Q: What does GGA-PBEsol give for K2TlGaTe4 (I-42m)?
A: The unit cell volume (16 atoms) is 519.4 Å³.

Q: What does Stillinger-Weber (force field) give for Cd6S5Se (P3m1)?
A: The unit cell volume is 303.5 Å³ and the number of atoms in the cell is 12.

Task: estimate the CHGNet 0.3.0 (machine-learned potential) result for CrB-type scandium monosilicide.
Answer: unit cell volume 146.3 Å³, number of formula units Z 4 and volume per atom 18.29 Å³

Task: estimate the GGA-PBEsol result for Zr10Ga6N (P-31m).
Answer: unit cell volume 312.4 Å³ and number of atoms in the cell 17

Q: What does PET-OMAD-S (machine-learned potential) give for PbSi3CGe3 (Pmm2)?
A: The unit cell volume (8 atoms) is 155.5 Å³ and the volume per atom is 19.44 Å³.

Q: What does PET-OMAD-S (machine-learned potential) give for Li2AlInSe4 (I-4)?
A: The unit cell volume is 389.1 Å³ and the number of atoms in the cell is 16.

Task: estimate the LDA result for SrCu2CdSb2 (P-3m1).
Answer: unit cell volume (Z = 1) 128.0 Å³ and volume per atom 21.33 Å³

Task: estimate the r²SCAN result for sodium bromate (P2_13).
Answer: unit cell volume 297.0 Å³, number of atoms in the cell 20 and volume per atom 14.85 Å³

Task: estimate the r²SCAN result for CsNbN2 (I-42d).
Answer: unit cell volume (Z = 4) 338.9 Å³ and volume per atom 21.18 Å³

Task: estimate the r²SCAN result for PdPtNi2GeTi (P4mm).
Answer: unit cell volume (6 atoms) 83.74 Å³ and volume per atom 13.96 Å³

Q: What does rev-vdW-DF2 give for TiSnS2Se2 (P-3m1)?
A: The unit cell volume is 137.6 Å³ and the number of formula units Z is 1.

Task: estimate the AM05 result for rocksalt tantalum carbide (Fm-3m).
Answer: unit cell volume (Z = 4) 87.34 Å³

Task: estimate the r²SCAN result for MnRhIr (P4/mmm).
Answer: unit cell volume 164.2 Å³ and number of formula units Z 4

Task: estimate the PET-OMAD-S (machine-learned potential) result for La2PtAlGe2 (Imm2).
Answer: unit cell volume 273.5 Å³ and number of atoms in the cell 12

Task: estimate the r2SCAN+rVV10 result for Mg2Zn3S3Te2 (R3m).
Answer: unit cell volume (hexagonal axes) 723.9 Å³ and number of atoms in the cell 30

Q: What does GGA-PBEsol give for Si3C2Ge (P3m1)?
A: The unit cell volume is 155.5 Å³, the number of atoms in the cell is 12 and the volume per atom is 12.96 Å³.

Task: estimate the HSE result for TiRh4Al3 (I4/mmm).
Answer: unit cell volume (Z = 2) 215.7 Å³

Q: What does PBE+U give for CuMnAsO4 (Pnma)?
A: The unit cell volume is 360.9 Å³ and the number of atoms in the cell is 28.

Task: estimate the GGA-PBE result for Na3Li2Bi4 (I4/mmm).
Answer: unit cell volume (18 atoms) 476.5 Å³

Task: estimate the LDA result for K4Na2AsBi (P-6m2).
Answer: unit cell volume (Z = 1) 263.8 Å³

Task: estimate the r²SCAN result for Sc4TiCd5 (P4/mmm).
Answer: unit cell volume 212.3 Å³ and number of formula units Z 1

Task: estimate the MACE-MPA-0+D3(BJ) (machine-learned potential) result for 1T-HfS2 (P-3m1).
Answer: unit cell volume 64.77 Å³ and number of atoms in the cell 3

Q: What does PBE0-1/3 give for Rb2FeBr5 (I4mm) (remark: not the ground state)?
A: The unit cell volume (16 atoms) is 601.9 Å³.

Task: estimate the SevenNet-0 (machine-learned potential) result for Cr3BP (Cmcm) (remark: doubtful: it relaxed to a cell whose proportions differ from the given one's by over 8%).
Answer: unit cell volume (Z = 4) 206.3 Å³

Task: estimate the GGA-PBEsol result for VFe2Ni3 (P4/mmm).
Answer: unit cell volume (Z = 1) 65.77 Å³

Task: estimate the PET-OMat-S (machine-learned potential) result for LaPtPb2Si (I4mm).
Answer: unit cell volume (10 atoms) 252.1 Å³

Task: estimate the PET-MAD-S 1.6 (machine-learned potential) result for TaSi4C5 (P3m1).
Answer: unit cell volume 111.0 Å³, number of atoms in the cell 10 and volume per atom 11.10 Å³

Q: What does LDA give for PbSnSTe (C2/m)?
A: The unit cell volume is 445.2 Å³, the number of atoms in the cell is 16 and the volume per atom is 27.83 Å³.

Task: estimate the BEEF-vdW result for γ-TiAl (P4/mmm).
Answer: unit cell volume (2 atoms) 32.33 Å³

Q: What does r2SCAN+rVV10 give for LiZn2InTe4 (I-42m)?
A: The unit cell volume is 481.9 Å³ and the number of formula units Z is 2.

Q: What does r²SCAN give for TaRhCoCu (F-43m)?
A: The unit cell volume (16 atoms) is 211.8 Å³.

Q: What does vdW-DF-C09 give for ZnSnGe2O7 (C2)?
A: The unit cell volume is 274.2 Å³, the number of atoms in the cell is 22 and the volume per atom is 12.46 Å³.